Simulation summary

- ScTaSi2O8 in I-4m2: DFT (r2SCAN) conduction-band density-of-states effective mass 4.5 m₀, CB effective density of states at 300 K 2.4e+20 per cm³, CB1–CB2 separation 1.05 eV, effective mass of holes 2.5 m₀, valence band DOS mass 3.6 m₀, effective density of states in the valence band at 300 K 1.7e+20 per cm³
- C2O6SrZn in R-3: DFT (r2SCAN) conduction-band density-of-states effective mass 1.0 m₀, CB effective density of states at 300 K 2.6e+19 per cm³, CB1–CB2 separation 0.78 eV, effective mass of holes 3.4 m₀, valence band DOS mass 7.5 m₀, effective density of states in the valence band at 300 K 5.2e+20 per cm³
- β-cobalt tetraborate: r2SCAN+U conduction-band density-of-states effective mass 23 m₀, CB effective density of states at 300 K 2.8e+21 per cm³, energy distance to the next-lowest conduction band with the same spin orientation 0.13 eV, effective mass of holes 15 m₀, valence band DOS mass 15 m₀, effective density of states in the valence band at 300 K 1.5e+21 per cm³
- F3Fe2O in Amm2: r2SCAN+U conduction-band density-of-states effective mass 11 m₀, CB effective density of states at 300 K 9.5e+20 per cm³, energy distance to the next-lowest conduction band with the same spin orientation 0.04 eV, opposite-spin CB edge relative to the overall CB minimum 2.32 eV, effective mass of holes 7.7 m₀, valence band DOS mass 15 m₀
- As4Bi6O20Zn in P1: DFT (r2SCAN) conduction-band density-of-states effective mass 2.4 m₀, CB effective density of states at 300 K 9.4e+19 per cm³, CB1–CB2 separation 0.07 eV, effective mass of holes 8.4 m₀, valence band DOS mass 7.4 m₀, effective density of states in the valence band at 300 K 5.1e+20 per cm³
- MgNiCoF6 in P-31c: r2SCAN+U conduction-band density-of-states effective mass 27 m₀, CB effective density of states at 300 K 3.5e+21 per cm³, energy distance to the next-lowest conduction band with the same spin orientation 0.00 eV, opposite-spin CB edge relative to the overall CB minimum 0.17 eV, effective mass of holes 25 m₀, valence band DOS mass 22 m₀
- GdHgRbTe3 in Cmcm: r2SCAN+rVV10 conduction-band density-of-states effective mass 0.30 m₀, CB effective density of states at 300 K 4.2e+18 per cm³, energy distance to the next-lowest conduction band with the same spin orientation 0.30 eV, effective mass of holes 0.47 m₀, valence band DOS mass 0.71 m₀, effective density of states in the valence band at 300 K 1.5e+19 per cm³
- CdPS4Tl in P2_1/m: r2SCAN+rVV10 conduction-band density-of-states effective mass 0.42 m₀, CB effective density of states at 300 K 6.9e+18 per cm³, CB1–CB2 separation 0.99 eV, effective mass of holes 0.86 m₀, valence band DOS mass 1.7 m₀, effective density of states in the valence band at 300 K 5.4e+19 per cm³
- Mn3NbO16P4 in P1: r2SCAN+U conduction-band density-of-states effective mass 9.6 m₀, CB effective density of states at 300 K 7.5e+20 per cm³, energy distance to the next-lowest conduction band with the same spin orientation 0.56 eV, valence band DOS mass 17 m₀, effective density of states in the valence band at 300 K 1.7e+21 per cm³, energy separation to the next valence band of the same spin 0.44 eV
- SrCaAsI in R3m: r2SCAN+rVV10 conduction-band density-of-states effective mass 1.1 m₀, CB effective density of states at 300 K 2.8e+19 per cm³, CB1–CB2 separation 1.38 eV, effective mass of holes 2.1 m₀, valence band DOS mass 3.0 m₀, effective density of states in the valence band at 300 K 1.3e+20 per cm³
- molybdenum pentafluoride in C2/m: r2SCAN+U+rVV10 conduction-band density-of-states effective mass 10 m₀, CB effective density of states at 300 K 8.2e+20 per cm³, energy distance to the next-lowest conduction band with the same spin orientation 0.00 eV, opposite-spin CB edge relative to the overall CB minimum 0.06 eV, effective mass of holes 14 m₀, valence band DOS mass 15 m₀
- C22H16N2 in P-1: r2SCAN+rVV10 conduction-band density-of-states effective mass 2.1 m₀, CB effective density of states at 300 K 7.4e+19 per cm³, CB1–CB2 separation 0.86 eV, effective mass of holes 2.8 m₀, valence band DOS mass 2.9 m₀, effective density of states in the valence band at 300 K 1.2e+20 per cm³
- Li2Ba2CeO5 in C2/m: DFT (r2SCAN) conduction-band density-of-states effective mass 13 m₀, CB effective density of states at 300 K 1.2e+21 per cm³, CB1–CB2 separation 0.17 eV, effective mass of holes 2.5 m₀, valence band DOS mass 5.2 m₀, effective density of states in the valence band at 300 K 3e+20 per cm³
- N2O11Sr2Ti6 in Cm: DFT (r2SCAN) conduction-band density-of-states effective mass 7.4 m₀, CB effective density of states at 300 K 5.1e+20 per cm³, CB1–CB2 separation 0.12 eV, effective mass of holes 7.8 m₀, valence band DOS mass 6.8 m₀, effective density of states in the valence band at 300 K 4.4e+20 per cm³
- bixbyite-type iron(III) oxide: r2SCAN+U conduction-band density-of-states effective mass 18 m₀, CB effective density of states at 300 K 1.9e+21 per cm³, energy distance to the next-lowest conduction band with the same spin orientation 0.00 eV, effective mass of holes 6.6 m₀, valence band DOS mass 8.4 m₀, effective density of states in the valence band at 300 K 6.2e+20 per cm³
- Cl2Cs2EuI2 in I4/mmm: r2SCAN+rVV10 conduction-band density-of-states effective mass 0.90 m₀, CB effective density of states at 300 K 2.1e+19 per cm³, energy distance to the next-lowest conduction band with the same spin orientation 0.20 eV, opposite-spin CB edge relative to the overall CB minimum 0.34 eV, effective mass of holes 14 m₀, valence band DOS mass 10 m₀
- KFe3F9 in Amm2: r2SCAN+U conduction-band density-of-states effective mass 31 m₀, CB effective density of states at 300 K 4.4e+21 per cm³, energy distance to the next-lowest conduction band with the same spin orientation 0.00 eV, valence band DOS mass 33 m₀, effective density of states in the valence band at 300 K 4.8e+21 per cm³, energy separation to the next valence band of the same spin 1.96 eV
- Al2Ba3InO8 in C2/m: DFT (r2SCAN) conduction-band density-of-states effective mass 5.6 m₀, CB effective density of states at 300 K 3.3e+20 per cm³, energy distance to the next-lowest conduction band with the same spin orientation 3.90 eV, opposite-spin CB edge relative to the overall CB minimum 3.14 eV, effective mass of holes 2.9 m₀, valence band DOS mass 4.8 m₀
- Cl8MgTl6 in Fm-3m: r2SCAN+rVV10 conduction-band density-of-states effective mass 0.33 m₀, CB effective density of states at 300 K 4.8e+18 per cm³, CB1–CB2 separation 0.39 eV, effective mass of holes 0.74 m₀, valence band DOS mass 1.9 m₀, effective density of states in the valence band at 300 K 6.5e+19 per cm³
- CdFrLiPo2 in I-4m2: r2SCAN+rVV10 conduction-band density-of-states effective mass 0.11 m₀, CB effective density of states at 300 K 8.9e+17 per cm³, CB1–CB2 separation 1.70 eV, effective mass of holes 1.1 m₀, valence band DOS mass 1.5 m₀, effective density of states in the valence band at 300 K 4.8e+19 per cm³
- Tl2TaCl6 in C2/m: r2SCAN+rVV10 conduction-band density-of-states effective mass 3.5 m₀, CB effective density of states at 300 K 1.6e+20 per cm³, energy distance to the next-lowest conduction band with the same spin orientation 0.02 eV, effective mass of holes 7.4 m₀, valence band DOS mass 8.0 m₀, effective density of states in the valence band at 300 K 5.7e+20 per cm³
- BeLuRbS3 in Cmcm: DFT (r2SCAN) conduction-band density-of-states effective mass 0.73 m₀, CB effective density of states at 300 K 1.6e+19 per cm³, CB1–CB2 separation 0.41 eV, effective mass of holes 0.82 m₀, valence band DOS mass 1.7 m₀, effective density of states in the valence band at 300 K 5.4e+19 per cm³
- TlGeClF2 in P21/m: r2SCAN+rVV10 conduction-band density-of-states effective mass 2.9 m₀, CB effective density of states at 300 K 1.2e+20 per cm³, CB1–CB2 separation 0.00 eV, effective mass of holes 1.1 m₀, valence band DOS mass 1.4 m₀, effective density of states in the valence band at 300 K 4e+19 per cm³
- MgMoO6Ra2 in Fm-3m: DFT (r2SCAN) conduction-band density-of-states effective mass 2.6 m₀, CB effective density of states at 300 K 1.1e+20 per cm³, CB1–CB2 separation 0.74 eV, effective mass of holes 2.9 m₀, valence band DOS mass 13 m₀, effective density of states in the valence band at 300 K 1.2e+21 per cm³
- Cs2GeH4 in P2_1/m: r2SCAN+rVV10 conduction-band density-of-states effective mass 1.4 m₀, CB effective density of states at 300 K 4.2e+19 per cm³, CB1–CB2 separation 0.00 eV, effective mass of holes 9.9 m₀, valence band DOS mass 13 m₀, effective density of states in the valence band at 300 K 1.1e+21 per cm³
- Cl6OS6Ta2U in P-1: r2SCAN+rVV10 conduction-band density-of-states effective mass 6.3 m₀, CB effective density of states at 300 K 4e+20 per cm³, energy distance to the next-lowest conduction band with the same spin orientation 0.07 eV, opposite-spin CB edge relative to the overall CB minimum 0.75 eV, valence band DOS mass 11 m₀, effective density of states in the valence band at 300 K 8.6e+20 per cm³
- C42H24N4 in P-1: r2SCAN+rVV10 conduction-band density-of-states effective mass 3.3 m₀, CB effective density of states at 300 K 1.5e+20 per cm³, CB1–CB2 separation 1.20 eV, effective mass of holes 1.9 m₀, valence band DOS mass 4.0 m₀, effective density of states in the valence band at 300 K 2e+20 per cm³
- MgMn2O4 in I41/a: r2SCAN+U conduction-band density-of-states effective mass 2.7 m₀, CB effective density of states at 300 K 1.1e+20 per cm³, energy distance to the next-lowest conduction band with the same spin orientation 0.22 eV, effective mass of holes 2.5 m₀, valence band DOS mass 9.5 m₀, effective density of states in the valence band at 300 K 7.4e+20 per cm³
- CsF3H in P2_1/c: DFT (r2SCAN) conduction-band density-of-states effective mass 43 m₀, CB effective density of states at 300 K 7e+21 per cm³, CB1–CB2 separation 0.00 eV, effective mass of holes 10 m₀, valence band DOS mass 22 m₀, effective density of states in the valence band at 300 K 2.5e+21 per cm³
- CeCo3F12Hg2 in C2/m: r2SCAN+U conduction-band density-of-states effective mass 29 m₀, CB effective density of states at 300 K 4e+21 per cm³, energy distance to the next-lowest conduction band with the same spin orientation 0.13 eV, opposite-spin CB edge relative to the overall CB minimum 0.01 eV, effective mass of holes 7.0 m₀, valence band DOS mass 6.3 m₀
- CuHfKS3 in Cmcm: DFT (r2SCAN) conduction-band density-of-states effective mass 2.0 m₀, CB effective density of states at 300 K 6.8e+19 per cm³, CB1–CB2 separation 0.00 eV, effective mass of holes 0.71 m₀, valence band DOS mass 1.4 m₀, effective density of states in the valence band at 300 K 4.2e+19 per cm³